Computed values

Formula & Symmetry & Case & Theory & Result \\
\hline
Zr$_{2}$V$_{2}$GeSi & P4mm & - & r2SCAN & maximum ρλ over the transport axes 44.6 ×10⁻¹⁶ Ω m² \\
In$_{6}$SbAs$_{5}$ & Cm & - & r2SCAN & average volume per atom 30 Å^3/atom \\
SiTe & Cm & holes & HSE06 with spin–orbit coupling & thermopower S with 1e+18 carriers/cm³ at 600 K 636 μV/K; thermopower S with 1e+19 carriers/cm³ at 600 K 439 μV/K; thermopower S with 1e+20 carriers/cm³ at 600 K 245 μV/K; thermopower S with 1e+21 carriers/cm³ at 600 K 84 μV/K \\
Fe$_{2}$Co$_{3}$Ga & P$\bar{3}$m1 & (10$\bar{1}$3) surface plane & r2SCAN & surface energy per unit area 2.5 J/m^2 \\